| Crystal | Space group | Theory | Result | measured |
|---|---|---|---|---|
| rhombohedral NaAuH2 | R-3m, no. 166 | r2SCAN shifted to the HSE06 gap | refractive index in the long-wavelength limit 2.31; high-frequency dielectric constant ε∞ 5.32; index of refraction n for 589 nm light 2.61; birefringence in the long-wavelength limit 0.373; Δn(589 nm) 0.702; photon energy at which the direct absorption coefficient reaches 1 μm⁻¹ 2.75 eV | - |
| Ni3TeO6 | R-3 | r2SCAN+U shifted to the HSE06 gap | refractive index in the long-wavelength limit 2.01; high-frequency dielectric constant ε∞ 4.04; index of refraction n for 589 nm light 2.06; birefringence in the long-wavelength limit 0.019; Δn(589 nm) 0.022; Abbe coefficient 28 | - |
| monoclinic C8H6CuN8 | C2/c, no. 15 | r2SCAN+rVV10 shifted to the HSE06 gap | refractive index in the long-wavelength limit 1.69; high-frequency dielectric constant ε∞ 2.86; index of refraction n for 589 nm light 1.72; birefringence in the long-wavelength limit 0.143; Δn(589 nm) 0.151; Abbe coefficient 31 | - |
| orthorhombic SbSI | Pnma, no. 62 | r2SCAN+rVV10 shifted to the HSE06 gap | refractive index in the long-wavelength limit 2.94; high-frequency dielectric constant ε∞ 8.67; index of refraction n for 589 nm light 3.47; birefringence in the long-wavelength limit 0.426; Δn(589 nm) 0.642; photon energy at which the direct absorption coefficient reaches 1 μm⁻¹ 2.29 eV | SbSI (phase not stated): refractive index = 2.7 (least principal value), electronic permittivity = 10 (along c, 295 K) |
| orthorhombic FeGeOSe | Pca21, no. 29 | r2SCAN+rVV10 shifted to the HSE06 gap | refractive index in the long-wavelength limit 3.00; high-frequency dielectric constant ε∞ 8.99; index of refraction n for 589 nm light 3.59; birefringence in the long-wavelength limit 0.544; Δn(589 nm) 1.016; photon energy at which the direct absorption coefficient reaches 1 μm⁻¹ 1.94 eV | - |
| trigonal La2GeBrCl | P3m1, no. 156 | r2SCAN+rVV10 shifted to the HSE06 gap | refractive index in the long-wavelength limit 3.23; high-frequency dielectric constant ε∞ 10.4; index of refraction n for 589 nm light 2.89; birefringence in the long-wavelength limit 0.649; Δn(589 nm) 1.066; photon energy at which the direct absorption coefficient reaches 1 μm⁻¹ 0.88 eV | - |
| orthorhombic Ra(H2PO2)2 | Ccce, no. 68 | r2SCAN+rVV10 shifted to the HSE06 gap | refractive index in the long-wavelength limit 1.64; high-frequency dielectric constant ε∞ 2.70; index of refraction n for 589 nm light 1.66; birefringence in the long-wavelength limit 0.014; Δn(589 nm) 0.014; Abbe coefficient 58 | - |
| C8H20N2O10 | P21/c | r2SCAN+rVV10 shifted to the HSE06 gap | refractive index in the long-wavelength limit 1.55; high-frequency dielectric constant ε∞ 2.40; index of refraction n for 589 nm light 1.56; birefringence in the long-wavelength limit 0.054; Δn(589 nm) 0.055; Abbe coefficient 64 | - |
| monoclinic KTaSiO5 | C2/c, no. 15 | r2SCAN shifted to the HSE06 gap | refractive index in the long-wavelength limit 1.85; high-frequency dielectric constant ε∞ 3.43; index of refraction n for 589 nm light 1.89; birefringence in the long-wavelength limit 0.109; Δn(589 nm) 0.120; Abbe coefficient 34 | - |
| rhombohedral BiCuP2Se6 | R-3, no. 148 | r2SCAN+rVV10 shifted to the HSE06 gap | refractive index in the long-wavelength limit 3.01; high-frequency dielectric constant ε∞ 9.08; index of refraction n for 589 nm light 3.47; birefringence in the long-wavelength limit 0.479; Δn(589 nm) 0.660; photon energy at which the direct absorption coefficient reaches 1 μm⁻¹ 2.33 eV | - |
| monoclinic CsZn2Br5 | P21/m, no. 11 | r2SCAN+rVV10 shifted to the HSE06 gap | refractive index in the long-wavelength limit 1.84; high-frequency dielectric constant ε∞ 3.38; index of refraction n for 589 nm light 1.88; birefringence in the long-wavelength limit 0.066; Δn(589 nm) 0.071; Abbe coefficient 29 | - |
| NiCoMnF6 | P42nm | r2SCAN+U shifted to the HSE06 gap | refractive index in the long-wavelength limit 1.53; high-frequency dielectric constant ε∞ 2.34; index of refraction n for 589 nm light 1.54; birefringence in the long-wavelength limit 0.019; Δn(589 nm) 0.018; Abbe coefficient 62 | - |
| monoclinic Ca2LaPaN4 | P2/m, no. 10 | r2SCAN shifted to the HSE06 gap | refractive index in the long-wavelength limit 2.55; high-frequency dielectric constant ε∞ 6.50; index of refraction n for 589 nm light 2.79; birefringence in the long-wavelength limit 0.195; Δn(589 nm) 0.231; photon energy at which the direct absorption coefficient reaches 1 μm⁻¹ 2.34 eV | - |
| triclinic C16H23N3O6 | P1, no. 1 | r2SCAN+rVV10 shifted to the HSE06 gap | refractive index in the long-wavelength limit 1.74; high-frequency dielectric constant ε∞ 3.02; index of refraction n for 589 nm light 1.80; birefringence in the long-wavelength limit 0.371; Δn(589 nm) 0.478; Abbe coefficient 14 | - |
| monoclinic C12H11Br2CuN3 | P21, no. 4 | r2SCAN+rVV10 shifted to the HSE06 gap | refractive index in the long-wavelength limit 1.85; high-frequency dielectric constant ε∞ 3.43; index of refraction n for 589 nm light 1.91; birefringence in the long-wavelength limit 0.369; Δn(589 nm) 0.425; photon energy at which the direct absorption coefficient reaches 1 μm⁻¹ 3.04 eV | - |
| tetragonal Rb2Ca2BiAs | P4mm, no. 99 | r2SCAN shifted to the HSE06 gap+SOC | refractive index in the long-wavelength limit 2.52; high-frequency dielectric constant ε∞ 6.36; index of refraction n for 589 nm light 3.12; birefringence in the long-wavelength limit 0.013; Δn(589 nm) 0.149; photon energy at which the direct absorption coefficient reaches 1 μm⁻¹ 1.58 eV | - |
| orthorhombic CsAuS | Cmcm, no. 63 | r2SCAN+rVV10 shifted to the HSE06 gap | refractive index in the long-wavelength limit 2.14; high-frequency dielectric constant ε∞ 4.58; index of refraction n for 589 nm light 2.24; birefringence in the long-wavelength limit 0.344; Δn(589 nm) 0.416; Abbe coefficient 14 | - |
| orthorhombic ordered Sb2Se1.5S1.5 | Pmc21, no. 26 | r2SCAN+rVV10 shifted to the HSE06 gap | refractive index in the long-wavelength limit 3.70; high-frequency dielectric constant ε∞ 13.7; index of refraction n for 589 nm light 4.83; birefringence in the long-wavelength limit 0.640; Δn(589 nm) 1.536; photon energy at which the direct absorption coefficient reaches 1 μm⁻¹ 1.60 eV | - |
| tetragonal Zn2AsAt | I-42d, no. 122 | r2SCAN+rVV10 shifted to the HSE06 gap | refractive index in the long-wavelength limit 2.77; high-frequency dielectric constant ε∞ 7.67; index of refraction n for 589 nm light 3.11; birefringence in the long-wavelength limit 0.032; Δn(589 nm) 0.021; photon energy at which the direct absorption coefficient reaches 1 μm⁻¹ 1.67 eV | - |
| BaPbO3 | Imma | r2SCAN shifted to the HSE06 gap | refractive index in the long-wavelength limit 2.59; high-frequency dielectric constant ε∞ 6.73; index of refraction n for 589 nm light 2.34; birefringence in the long-wavelength limit 0.050; Δn(589 nm) 0.067; photon energy at which the direct absorption coefficient reaches 1 μm⁻¹ 1.05 eV | - |
| rhombohedral Cs3NaU3Se8 | R-3m, no. 166 | r2SCAN+rVV10 shifted to the HSE06 gap | refractive index in the long-wavelength limit 2.30; high-frequency dielectric constant ε∞ 5.31; index of refraction n for 589 nm light 2.72; birefringence in the long-wavelength limit 0.343; Δn(589 nm) 0.817; photon energy at which the direct absorption coefficient reaches 1 μm⁻¹ 2.34 eV | - |
| monoclinic FeAsP | P21/c, no. 14 | r2SCAN shifted to the HSE06 gap | refractive index in the long-wavelength limit 3.95; high-frequency dielectric constant ε∞ 15.6; index of refraction n for 589 nm light 4.79; birefringence in the long-wavelength limit 0.264; Δn(589 nm) 0.793; photon energy at which the direct absorption coefficient reaches 1 μm⁻¹ 1.86 eV | - |
| triclinic Tb6IrI10 | P-1, no. 2 | r2SCAN+rVV10 shifted to the HSE06 gap | refractive index in the long-wavelength limit 2.97; high-frequency dielectric constant ε∞ 8.82; index of refraction n for 589 nm light 2.47 | - |
| monoclinic V9O22 | P21, no. 4 | r2SCAN+U shifted to the HSE06 gap | refractive index in the long-wavelength limit 2.37; high-frequency dielectric constant ε∞ 5.64; index of refraction n for 589 nm light 2.38; birefringence in the long-wavelength limit 0.177; Δn(589 nm) 0.280; photon energy at which the direct absorption coefficient reaches 1 μm⁻¹ 1.96 eV | - |
| tetragonal La3Ta2O2N5 | I4/mmm, no. 139 | r2SCAN shifted to the HSE06 gap | refractive index in the long-wavelength limit 2.91; high-frequency dielectric constant ε∞ 8.45; index of refraction n for 589 nm light 2.97; birefringence in the long-wavelength limit 0.331; Δn(589 nm) 0.162; photon energy at which the direct absorption coefficient reaches 1 μm⁻¹ 1.42 eV | - |
| Sr2CaOsO6 | P21/c | r2SCAN shifted to the HSE06 gap | refractive index in the long-wavelength limit 2.94; high-frequency dielectric constant ε∞ 8.65; birefringence in the long-wavelength limit 0.976; Δn(589 nm) 3.000; photon energy at which the direct absorption coefficient reaches 1 μm⁻¹ 1.35 eV | - |
| TlNpO2(CO3) | P63/mmc | r2SCAN shifted to the HSE06 gap | refractive index in the long-wavelength limit 1.83; high-frequency dielectric constant ε∞ 3.34; index of refraction n for 589 nm light 1.85; birefringence in the long-wavelength limit 0.133; Δn(589 nm) 0.137; Abbe coefficient 53 | - |
| Rb2Co2RhS4 | Fmmm | r2SCAN shifted to the HSE06 gap | refractive index in the long-wavelength limit 2.70; high-frequency dielectric constant ε∞ 7.28; index of refraction n for 589 nm light 2.45; birefringence in the long-wavelength limit 0.633; Δn(589 nm) 1.070; photon energy at which the direct absorption coefficient reaches 1 μm⁻¹ 1.63 eV | - |
| scheelite-type RaMoO4 | - | r2SCAN shifted to the HSE06 gap | refractive index in the long-wavelength limit 1.92; high-frequency dielectric constant ε∞ 3.68; index of refraction n for 589 nm light 1.96; birefringence in the long-wavelength limit 0.027; Δn(589 nm) 0.029; Abbe coefficient 34 | - |
| rhombohedral K3Tl3VBr8 | R-3m, no. 166 | r2SCAN+U+rVV10 shifted to the HSE06 gap | refractive index in the long-wavelength limit 1.81; high-frequency dielectric constant ε∞ 3.29; index of refraction n for 589 nm light 1.86; birefringence in the long-wavelength limit 0.048; Δn(589 nm) 0.056; Abbe coefficient 25 | - |
| trigonal RbInGa2Cl8 | P-3, no. 147 | r2SCAN+rVV10 shifted to the HSE06 gap | refractive index in the long-wavelength limit 1.74; high-frequency dielectric constant ε∞ 3.02; index of refraction n for 589 nm light 1.78; birefringence in the long-wavelength limit 0.031; Δn(589 nm) 0.035; Abbe coefficient 27 | - |
| tetragonal BiIn2Se4 | P4/nnc, no. 126 | r2SCAN shifted to the HSE06 gap+SOC | refractive index in the long-wavelength limit 2.91; high-frequency dielectric constant ε∞ 8.48; index of refraction n for 589 nm light 3.84; birefringence in the long-wavelength limit 0.106; Δn(589 nm) 0.212; photon energy at which the direct absorption coefficient reaches 1 μm⁻¹ 2.08 eV | - |